Computed values

HSE06, on the structure from r2SCAN+rVV10, of the electrons alone, at long wavelengths run on K3Cu(CN)4 in R3c finished: refractive index in HSE06 = 1.566, birefringence in HSE06 = 0.009 [experiment: refractive index = 1.5215 (at 589 nm, 298 K)]